r²SCAN run on Ag3F4 in P63/m, hexagonal finished: isochoric heat capacity (50 K) = 70.0 J/(mol K), isochoric heat capacity (100 K) = 119.0 J/(mol K), isochoric heat capacity (200 K) = 154.7 J/(mol K), isochoric heat capacity (298 K) = 164.5 J/(mol K), isochoric heat capacity (600 K) = 172.2 J/(mol K), isochoric heat capacity (1000 K) = 173.6 J/(mol K)
r2SCAN+U run on alpha-manganese(III) oxyhydroxide (MnO(OH)) finished: isochoric heat capacity (50 K) = 5.2 J/(mol K), isochoric heat capacity (100 K) = 19.2 J/(mol K), isochoric heat capacity (200 K) = 44.4 J/(mol K), isochoric heat capacity (298 K) = 59.6 J/(mol K), isochoric heat capacity (600 K) = 79.6 J/(mol K), isochoric heat capacity (1000 K) = 88.8 J/(mol K) [experiment: Mn2O3(H2O) (phase not stated): heat capacity = 31 cal/(mol K) (291 to 322 K)]
r2SCAN+U run on MnGaNbO6 in P42nm, tetragonal finished: isochoric heat capacity (50 K) = 14.4 J/(mol K), isochoric heat capacity (100 K) = 54.0 J/(mol K), isochoric heat capacity (200 K) = 124.2 J/(mol K), isochoric heat capacity (298 K) = 163.8 J/(mol K), isochoric heat capacity (600 K) = 205.2 J/(mol K), isochoric heat capacity (1000 K) = 216.9 J/(mol K)
r2SCAN+rVV10 run on WTe2 in R3m finished: isochoric heat capacity (50 K) = 25.8 J/(mol K), isochoric heat capacity (100 K) = 51.9 J/(mol K), isochoric heat capacity (200 K) = 67.5 J/(mol K), isochoric heat capacity (298 K) = 71.4 J/(mol K), isochoric heat capacity (600 K) = 74.1 J/(mol K), isochoric heat capacity (1000 K) = 74.4 J/(mol K)
r²SCAN run on Ba5Gd8Zn4O21 in I4/m, tetragonal finished: isochoric heat capacity (50 K) = 186 J/(mol K), isochoric heat capacity (100 K) = 426 J/(mol K), isochoric heat capacity (200 K) = 699 J/(mol K), isochoric heat capacity (298 K) = 813 J/(mol K), isochoric heat capacity (600 K) = 908 J/(mol K), isochoric heat capacity (1000 K) = 935 J/(mol K)
r²SCAN run on pyrochlore Lu2Ru2O7 finished: isochoric heat capacity (50 K) = 36 J/(mol K), isochoric heat capacity (100 K) = 88 J/(mol K), isochoric heat capacity (200 K) = 168 J/(mol K), isochoric heat capacity (298 K) = 211 J/(mol K), isochoric heat capacity (600 K) = 255 J/(mol K), isochoric heat capacity (1000 K) = 267 J/(mol K)
r²SCAN run on CuScOTe in P4/nmm, tetragonal finished: isochoric heat capacity (50 K) = 30.0 J/(mol K), isochoric heat capacity (100 K) = 56.4 J/(mol K), isochoric heat capacity (200 K) = 80.0 J/(mol K), isochoric heat capacity (298 K) = 89.2 J/(mol K), isochoric heat capacity (600 K) = 96.8 J/(mol K), isochoric heat capacity (1000 K) = 98.8 J/(mol K)
r2SCAN+rVV10 run on CuH10C10P2O2I in C2, monoclinic finished: isochoric heat capacity (50 K) = 86 J/(mol K), isochoric heat capacity (100 K) = 140 J/(mol K), isochoric heat capacity (200 K) = 216 J/(mol K), isochoric heat capacity (298 K) = 286 J/(mol K), isochoric heat capacity (600 K) = 432 J/(mol K), isochoric heat capacity (1000 K) = 523 J/(mol K)
r2SCAN+rVV10 run on wurtzite cadmium selenide (CdSe) finished: isochoric heat capacity (50 K) = 22.2 J/(mol K), isochoric heat capacity (100 K) = 37.4 J/(mol K), isochoric heat capacity (200 K) = 46.0 J/(mol K), isochoric heat capacity (298 K) = 48.0 J/(mol K), isochoric heat capacity (600 K) = 49.4 J/(mol K), isochoric heat capacity (1000 K) = 49.8 J/(mol K) [experiment: heat capacity = 49.4 J/(mol K) (hexagonal, point group 6mm, single crystal, 298 K)]
r²SCAN run on YAlGeO5 in Pbam finished: isochoric heat capacity (50 K) = 10.4 J/(mol K), isochoric heat capacity (100 K) = 42.4 J/(mol K), isochoric heat capacity (200 K) = 103.2 J/(mol K), isochoric heat capacity (298 K) = 140.0 J/(mol K), isochoric heat capacity (600 K) = 180.8 J/(mol K), isochoric heat capacity (1000 K) = 192.0 J/(mol K)
r²SCAN run on nickel carbodiimide (NiCN2) in P63/mmc, hexagonal finished: isochoric heat capacity (50 K) = 6.0 J/(mol K), isochoric heat capacity (100 K) = 24.4 J/(mol K), isochoric heat capacity (200 K) = 52.0 J/(mol K), isochoric heat capacity (298 K) = 65.6 J/(mol K), isochoric heat capacity (600 K) = 83.2 J/(mol K), isochoric heat capacity (1000 K) = 91.6 J/(mol K)
r²SCAN run on YHfSbO6 in P-31c finished: isochoric heat capacity (50 K) = 26.1 J/(mol K), isochoric heat capacity (100 K) = 68.4 J/(mol K), isochoric heat capacity (200 K) = 133.2 J/(mol K), isochoric heat capacity (298 K) = 170.1 J/(mol K), isochoric heat capacity (600 K) = 207.9 J/(mol K), isochoric heat capacity (1000 K) = 217.8 J/(mol K)
r2SCAN+rVV10 run on α-cesium tetraiodocadmate (Cs2CdI4) in P21/m, monoclinic finished: isochoric heat capacity (50 K) = 131.6 J/(mol K), isochoric heat capacity (100 K) = 159.6 J/(mol K), isochoric heat capacity (200 K) = 170.1 J/(mol K), isochoric heat capacity (298 K) = 172.9 J/(mol K), isochoric heat capacity (600 K) = 174.3 J/(mol K), isochoric heat capacity (1000 K) = 174.3 J/(mol K)
r²SCAN run on Cu2BeSiS4 in I-42m, tetragonal finished: isochoric heat capacity (50 K) = 34.4 J/(mol K), isochoric heat capacity (100 K) = 80.0 J/(mol K), isochoric heat capacity (200 K) = 140.8 J/(mol K), isochoric heat capacity (298 K) = 167.2 J/(mol K), isochoric heat capacity (600 K) = 190.4 J/(mol K), isochoric heat capacity (1000 K) = 196.0 J/(mol K)
r²SCAN run on GdVO4 in I41/a finished: isochoric heat capacity (50 K) = 17.4 J/(mol K), isochoric heat capacity (100 K) = 49.2 J/(mol K), isochoric heat capacity (200 K) = 90.0 J/(mol K), isochoric heat capacity (298 K) = 111.6 J/(mol K), isochoric heat capacity (600 K) = 136.8 J/(mol K), isochoric heat capacity (1000 K) = 144.6 J/(mol K) [experiment: GdVO4 (zircon type, I41/amd): heat capacity = 136.27 J/(mol K) (single crystal, 330 K, Nd-doped)]
r2SCAN+rVV10 run on Ba2CaTe3 in P-3m1 finished: isochoric heat capacity (50 K) = 85.2 J/(mol K), isochoric heat capacity (100 K) = 126.6 J/(mol K), isochoric heat capacity (200 K) = 143.4 J/(mol K), isochoric heat capacity (298 K) = 147.0 J/(mol K), isochoric heat capacity (600 K) = 148.8 J/(mol K), isochoric heat capacity (1000 K) = 149.4 J/(mol K)